NaTaF6 (space group R-3m) was studied in PBEsol (remark: doubtful), where its electron effective mass equals 1.71 m0. AsCa2MgSb (space group Cmc21) was studied in r²SCAN+rVV10, where its electron effective mass equals 0.35 m0. Cs2BaO2 (space group P-1) was studied in PBEsol, where its electron effective mass equals 0.41 m0. Within r2SCAN, GaNbO4 (space group C2/m) ((001) biaxial strain, ε = +1.5%) is found to have an electron effective mass of 1.90 m0. monoclinic CsHO4S was studied in r2SCAN, where its electron effective mass equals 0.50 m0. IrMnSiTi (space group F-43m) was studied in r2SCAN, where its electron effective mass equals 0.49 m0. Within LDA, C5H12N2S (space group P21/c) is found to have an electron effective mass of 2.72 m0. Within LDA, Hf2IrO8Ta (space group Cmm2) (remark: doubtful) is found to have an electron effective mass of 0.63 m0.